{"formula": "orthorhombic Ca2Si(100) covered by cubic Cu(111), lattice match 2", "xc": "r2SCAN+rVV10", "remark": "this method failed a lab check: work of separation", "W_sep [J/m^2]": 1.34}
{"formula": "orthorhombic TlF(100) covered by orthorhombic AlInN2(010) [wurtzite (10-10)]", "xc": "r2SCAN+rVV10", "W_sep [J/m^2]": 0.569, "shortest nearest-neighbour distance across the interface [angstrom]": 2.77, "interfacial dipole [eV]": 0.733}
{"formula": "ZrSi(210) covered by Ag(111)", "xc": "r2SCAN+rVV10", "W_sep [J/m^2]": 2.11, "interfacial work of adhesion (bounded above by 2γ of the metal) [J/m^2]": 2.11, "contact angle [deg]": 45, "interfacial distance [angstrom]": 2.04}
{"formula": "hexagonal MoTe2(0001) covered by trigonal PbSb2O6(11-20)", "xc": "r2SCAN+rVV10", "W_sep [J/m^2]": 0.335, "shortest nearest-neighbour distance across the interface [angstrom]": 3.15, "interfacial dipole [eV]": 0.388}
{"formula": "tetragonal Cu2CdSiTe4(001) covered by cubic NdMg2(100)", "xc": "r2SCAN+rVV10", "remark": "this method failed a lab check: work of separation", "W_sep [J/m^2]": 2.20}
{"formula": "InSe(0001) [P63/mmc] covered by tetragonal AlInP2(100) [zincblende (110)]", "xc": "r2SCAN+rVV10", "W_sep [J/m^2]": 0.209, "shortest nearest-neighbour distance across the interface [angstrom]": 3.36, "interfacial dipole [eV]": 0.0672}
{"formula": "Fm-3m NaCl(100) on Fd-3m MgAl2O4(110), fit 2", "xc": "r2SCAN+rVV10", "W_sep [J/m^2]": 0.671, "shortest nearest-neighbour distance across the interface [angstrom]": 2.19, "interfacial dipole [eV]": -0.698}
{"formula": "trigonal Ho2O2Se(0001) covered by orthorhombic CaSc2O4(001)", "xc": "r2SCAN+rVV10", "W_sep [J/m^2]": 1.39, "shortest nearest-neighbour distance across the interface [angstrom]": 2.18, "interfacial dipole [eV]": -0.341}
{"formula": "Fm-3m Pt(111) on P63/mmc MoTe2(0001)", "xc": "r2SCAN+rVV10", "remark": "this method failed a lab check: work of separation", "W_sep [J/m^2]": 1.30}
{"formula": "triclinic HfZrO4(101) [baddeleyite (-101)] covered by hexagonal Ca5P3O12F(11-20)", "xc": "r2SCAN+rVV10", "W_sep [J/m^2]": 1.51, "shortest nearest-neighbour distance across the interface [angstrom]": 2.09, "interfacial dipole [eV]": -1.17}
{"formula": "orthorhombic Pd7Se4(010) covered by hexagonal Ti5Si3(10-10)", "xc": "r2SCAN+rVV10", "W_sep [J/m^2]": 4.28, "shortest nearest-neighbour distance across the interface [angstrom]": 2.29, "contact potential Vc [eV]": -1.45}
{"formula": "Cmcm InVO4(010) on Fm-3m CaF2(111)", "xc": "r2SCAN+rVV10", "W_sep [J/m^2]": 0.68, "shortest nearest-neighbour distance across the interface [angstrom]": 2.06, "interfacial dipole [eV]": 1.54}
{"formula": "cubic ZrO2(110) covered by cubic Cu(110), lattice match 4", "xc": "r2SCAN+rVV10", "remark": "this method failed a lab check: work of separation", "W_sep [J/m^2]": 1.33}
{"formula": "rhombohedral GeTe(11-20) covered by cubic KI(110)", "xc": "r2SCAN+rVV10", "W_sep [J/m^2]": 0.234, "shortest nearest-neighbour distance across the interface [angstrom]": 3.16, "interfacial dipole [eV]": -0.620}
{"formula": "Fm-3m SrS(100) on Pnnm FeAs2(010), fit 2", "xc": "r2SCAN+rVV10", "W_sep [J/m^2]": 0.415, "shortest nearest-neighbour distance across the interface [angstrom]": 3.04, "interfacial dipole [eV]": -0.910}
{"formula": "tetragonal Zr3GeO8(001) covered by orthorhombic BiGaO3(100)", "xc": "r2SCAN+rVV10", "W_sep [J/m^2]": 1.79, "shortest nearest-neighbour distance across the interface [angstrom]": 2.19, "interfacial dipole [eV]": -2.03}
{"formula": "cubic BN(110) covered by trigonal SrZn2As2(0001)", "xc": "r2SCAN+rVV10", "W_sep [J/m^2]": 0.74, "shortest nearest-neighbour distance across the interface [angstrom]": 2.13, "interfacial dipole [eV]": 0.16}
{"formula": "Fm-3m TiN(100) on Fm-3m Ni(111)", "xc": "r2SCAN+rVV10", "W_sep [J/m^2]": 2.49, "shortest nearest-neighbour distance across the interface [angstrom]": 2.05, "contact potential Vc [eV]": -2.15}
{"formula": "trigonal La2O3(0001) covered by rhombohedral Ba3Nb2O8(0001)", "xc": "r2SCAN+rVV10", "W_sep [J/m^2]": 0.714, "shortest nearest-neighbour distance across the interface [angstrom]": 2.45, "interfacial dipole [eV]": -1.86}
{"formula": "rutile-type SiO2(110) covered by Zn(0001)", "xc": "r2SCAN+rVV10", "remark": "this method failed a lab check: a work of adhesion's change between two substrates", "W_sep [J/m^2]": 0.460, "interfacial work of adhesion (bounded above by 2γ of the metal) [J/m^2]": 0.455, "contact angle [deg]": 102}
{"formula": "hexagonal BN(0001) covered by cubic AlAs(110)", "xc": "r2SCAN+rVV10", "W_sep [J/m^2]": 0.246, "shortest nearest-neighbour distance across the interface [angstrom]": 3.45, "interfacial dipole [eV]": 0.226}
{"formula": "P63mc GaN(10-10) on 4H SiC(10-10)", "xc": "r2SCAN+rVV10", "W_sep [J/m^2]": 3.11, "shortest nearest-neighbour distance across the interface [angstrom]": 1.66, "interfacial dipole [eV]": -0.474}
{"formula": "cubic Cu(111) covered by tetragonal SrNb4O6(001), lattice match 2", "xc": "r2SCAN+rVV10", "W_sep [J/m^2]": 1.45, "shortest nearest-neighbour distance across the interface [angstrom]": 3.00, "contact potential Vc [eV]": -2.71}
{"formula": "tetragonal SmSF(001) covered by cubic TlCl(100)", "xc": "r2SCAN+rVV10", "W_sep [J/m^2]": 0.28, "shortest nearest-neighbour distance across the interface [angstrom]": 3.50, "interfacial dipole [eV]": -0.76}
{"formula": "cubic ZnTe(110) covered by monoclinic As2Te3(201)", "xc": "r2SCAN+rVV10", "W_sep [J/m^2]": 0.220, "shortest nearest-neighbour distance across the interface [angstrom]": 2.82, "interfacial dipole [eV]": -0.316}
{"formula": "Pbam Y4C5(010) on P42/nmc Nb4O5(100)", "xc": "r2SCAN+rVV10", "W_sep [J/m^2]": 3.35, "shortest nearest-neighbour distance across the interface [angstrom]": 1.99, "contact potential Vc [eV]": -1.29}
{"formula": "cubic HoNiSb(110) covered by cubic Si(110)", "xc": "r2SCAN+rVV10", "W_sep [J/m^2]": 2.23, "shortest nearest-neighbour distance across the interface [angstrom]": 2.28, "interfacial dipole [eV]": 1.35}
{"formula": "trigonal Mg3Sb2(10-11) covered by TiO2(101) [P42/mnm]", "xc": "r2SCAN+rVV10", "W_sep [J/m^2]": 1.03, "shortest nearest-neighbour distance across the interface [angstrom]": 2.00, "interfacial dipole [eV]": 0.584}
{"formula": "P63mc AlN(11-20) on Pnna BiTaO4(010)", "xc": "r2SCAN+rVV10", "W_sep [J/m^2]": 1.66, "shortest nearest-neighbour distance across the interface [angstrom]": 1.87, "interfacial dipole [eV]": 2.19}
{"formula": "cubic CdSe(110) covered by cubic CoSi(110), lattice match 3", "xc": "r2SCAN+rVV10", "remark": "this method failed a lab check: work of separation", "W_sep [J/m^2]": 0.841}
{"formula": "rhombohedral CuInO2(11-20) covered by tetragonal MoO2(100)", "xc": "r2SCAN+rVV10", "remark": "this method failed a lab check: work of separation", "W_sep [J/m^2]": 1.18}
{"formula": "hexagonal Co(0001) covered by tetragonal TaO2(100)", "xc": "r2SCAN+rVV10", "W_sep [J/m^2]": 1.95, "shortest nearest-neighbour distance across the interface [angstrom]": 2.00, "contact potential Vc [eV]": -0.483}